Calculated properties

formula & space group & functional & remark & result \\
\hline
millerite (NiS) & R3m & r2SCAN meta-GGA & - & unit cell volume (hexagonal axes, 18 atoms) 249.7 Å³; volume per atom 13.87 Å³ \\
rhombohedral ZnFe₆O₇ & R3̄ & r2SCAN+U & - & unit cell volume (hexagonal axes, 42 atoms) 428.0 Å³ \\
orthorhombic ZrGe₂Te₄ & Cmmm & r2SCAN+rVV10 & - & unit cell volume (Z = 2) 408.8 Å³ \\
tetragonal CuInSe₂ & P4̄m2 & r2SCAN meta-GGA & - & unit cell volume 98.37 Å³; number of formula units Z 1 \\
VSbO4 & Pnna & r2SCAN meta-GGA & - & unit cell volume 299.8 Å³; number of atoms in the cell 24 \\
Pb2SSe & P4/mmm & DFT (PBE) & - & unit cell volume 114.0 Å³; number of formula units Z 1; volume per atom 28.51 Å³ \\
tetragonal Ca₂H₂ClBr & P4mm & PET-MAD-S 1.6+D3(BJ) (machine-learned potential) & - & unit cell volume 107.2 Å³; number of atoms in the cell 6 \\
monoclinic Sc₄Ni₂Ga₅ & P2/m & r2SCAN meta-GGA & - & unit cell volume 188.3 Å³; number of formula units Z 1 \\
Y2MgBe2Si2O10 & P21/c & r2SCAN meta-GGA & - & unit cell volume 348.5 Å³; number of atoms in the cell 34 \\
rhombohedral TiCrC₂ & R3m & DFT (PBEsol) & - & unit cell volume (hexagonal axes, Z = 3) 108.4 Å³; volume per atom 9.031 Å³ \\
monoclinic Fe₂(OH)₃Cl & P2₁/c & r2SCAN+U & - & unit cell volume 412.2 Å³; number of atoms in the cell 36 \\
hexagonal Co₂CuAl & P6̄m2 & DFT (PBE) & - & unit cell volume 47.58 Å³; number of atoms in the cell 4 \\
fergusonite LuTaO₄ & C2/c & r2SCAN+rVV10 & - & unit cell volume 281.0 Å³; number of formula units Z 4; volume per atom 11.71 Å³ \\
tetragonal Re₂OsRh₂Al₄ & I4/mmm & r2SCAN meta-GGA & - & unit cell volume 245.2 Å³; number of atoms in the cell 18 \\
HgMgSeTe & R3m & DFT (PBE) & - & unit cell volume (hexagonal axes) 390.3 Å³; number of formula units Z 3 \\
tetragonal Sc₄Sb₂PSe & P4/mmm & PET-OMat-S (machine-learned potential) & - & unit cell volume 181.9 Å³; number of formula units Z 1 \\
tetragonal Ba₂Sr₂P₂O & I4/mmm & r2SCAN meta-GGA & - & unit cell volume (14 atoms) 399.3 Å³; volume per atom 28.52 Å³ \\
SrPtGa2 & R-3m & PET-OMat-S (machine-learned potential) & - & unit cell volume (hexagonal axes, 12 atoms) 272.8 Å³ \\
cubic BaSn₂ & Fd3̄m & MS-PBEl & - & unit cell volume 765.3 Å³; number of atoms in the cell 24; volume per atom 31.89 Å³ \\
orthorhombic GaB₂Sb₃ & Imm2 & DFT (PBEsol) & - & unit cell volume (Z = 2) 251.9 Å³; volume per atom 20.99 Å³ \\
SnBiAsTe & R3m & r2SCAN+rVV10 & - & unit cell volume (hexagonal axes) 1410 Å³; number of atoms in the cell 48; volume per atom 29.38 Å³ \\
ferroelectric SrBi₂Nb₂O₉ & - & rVV10 & - & unit cell volume 795.2 Å³; number of atoms in the cell 56 \\
cubic TiMnIrGe & F4̄3m & r2SCAN meta-GGA & - & unit cell volume (Z = 4) 212.6 Å³; volume per atom 13.29 Å³ \\
cubic Ru₂Si & Fm3̄m & DFT (PBEsol) & - & unit cell volume 172.6 Å³; number of formula units Z 4; volume per atom 14.39 Å³ \\
orthorhombic Cs₂S₃ & Cmc2₁ & PET-OMat-S (machine-learned potential) & - & unit cell volume (Z = 4) 739.4 Å³; volume per atom 36.97 Å³ \\
monoclinic Se₆S & C2 & r2SCAN meta-GGA & - & unit cell volume 2434 Å³; number of atoms in the cell 84; volume per atom 28.98 Å³ \\
Mg5Al6O14 & P1 & r2SCAN meta-GGA & - & unit cell volume (Z = 2) 468.0 Å³ \\
antiperovskite Y3TlC & Pm-3m & SCAN & - & unit cell volume 116.9 Å³; number of formula units Z 1 \\
hexagonal Zr₆FeTe₂ & P6̄2m & r2SCAN meta-GGA & - & unit cell volume (9 atoms) 192.2 Å³ \\
hexagonal Li₂IrPt & P6̄m2 & r2SCAN meta-GGA & - & unit cell volume 53.64 Å³; number of atoms in the cell 4 \\
BaPb & P-1 & DFT (PBEsol) & doubtful: it relaxed to a cell whose proportions differ from the given one's by over 8% & unit cell volume 291.0 Å³; number of formula units Z 4; volume per atom 36.38 Å³ \\
trigonal InB₅AsSb₅ & P3m1 & r2SCAN meta-GGA & - & unit cell volume (Z = 1) 236.4 Å³ \\